Calculated properties

La$_{4}$Bi$_{2}$S$_{9}$ [Pnma, No. 62], tin-on-bismuth substitution (Sn$_{Bi}$), site 4c at 0.43 0.25 0.44, in the growth that favours it most / r2SCAN+rVV10 with HSE06 band edges / ΔE$_{f}$(q = +1) with the Fermi energy at the VBM 0.10 eV / ΔE$_{f}$(q = 0) with the Fermi energy at the VBM 0.88 eV / ΔE$_{f}$(q = -1) with the Fermi energy at the VBM 1.67 eV
strontium hexafluorogermanate (SrGeF$_{6}$) [R$\bar{3}$m, No. 166] / hybrid DFT (HSE06) / lowest zone-center optical phonon frequency (negative if imaginary) 17.10 cm⁻¹
P-3m1 CaMg2As2(0001) on F-43m InP(111)B, fit 2 / r2SCAN+rVV10 with HSE06 band edges / VBO (film relative to the substrate) 0.479 eV / CBO (film relative to the substrate) 0.940 eV
amorphous Al39Si31Hf21Zr9 oxynitride with 50% N / r2SCAN+rVV10 (remark: a learned potential made the glass; this method failed its lab check; its conductivities tend to be low) / κ$_{AF}$ at 300 K 0.906 W/m·K / coefficient of thermal diffusivity at 300 K 0.395 mm²/s
Pd$_{2}$Sn [P$\bar{6}$2m, No. 189], (10$\bar{1}$0) facet, 6.4 Å film / hybrid DFT (HSE06) / average DOS within approximately ±0.2 eV of the Fermi level 0.206 states/eV per atom
BaCu$_{2}$Se$_{2}$ [Fddd, No. 70] / DFT (r2SCAN) / effective hole mass parallel to a 0.35 m_e / c-axis hole effective mass 1.4 m_e / hole effective mass along the b axis 3.3 m_e
Ba$_{3}$Cd$_{2}$As$_{4}$ [C2/m, No. 12] / r2SCAN+rVV10 / single-crystal elastic constant C44 33.5 GPa / single-crystal elastic constant C55 30.3 GPa / single-crystal elastic constant C66 24.6 GPa / single-crystal elastic constant C15 3.9 GPa / single-crystal elastic constant C25 -1.0 GPa / single-crystal elastic constant C35 4.8 GPa
IGZO (InGaZnO$_{4}$) [P2/m, No. 10], nitrogen–nitrogen defect pair (N$_{O}$–N$_{O}$), an ordered alloy / DFT (r2SCAN) / charge-state transition level (1+/2+) referenced to the VBM 1.01 eV / charge-state transition level (1−/1+) referenced to the VBM 1.14 eV / charge-state transition level (2−/1−) referenced to the VBM 1.49 eV
Rb$_{2}$Na$_{3}$ReO$_{6}$ [C2/m, No. 12], rubidium-site vacancy (V$_{Rb}$) / r2SCAN with HSE06 band edges / number of unpaired electrons in the +3 charge state 0.00 / number of unpaired electrons in the +2 charge state 1 / number of unpaired electrons in the +1 charge state 0.00 / number of unpaired electrons in the 0 charge state 1 / number of unpaired electrons in the -1 charge state 0.00
MgAl$_{2}$Se$_{4}$ [I$\bar{4}$2m, No. 121] / HLE16 / hole conductivity effective mass (directional harmonic mean) 1.484 m_e
Ag(100) contact on tetragonal BaTiO$_{3}$(100) / r2SCAN+rVV10 with HSE06 band edges (remark: this method failed a lab check: a barrier's change between two metals on one substrate) / Schottky barrier to the conduction band 0.117 eV / Schottky barrier to the valence band 3.17 eV
chalcopyrite zinc silicon phosphide / BLYP / G$_{iso}$ 53.1 GPa / isotropic modulus of elasticity E 128 GPa / orientation-averaged Poisson's ratio 0.206 / elastic tensor component C$_{11}$ 123 GPa / elastic tensor component C$_{12}$ 44.1 GPa / elastic tensor component C$_{13}$ 48.7 GPa